First-principles data

With r²SCAN, we obtain for monoclinic MnCoZn4 in C2/m an E_above_hull of 51 meV atom⁻¹, a cohesive energy E_c of 2.36 eV/atom, a D(E_F) of 0.32 per eV per atom, a bare Sommerfeld coefficient of 4.44 mJ/(mol K²) and a mass density of 7.82 g/cm³.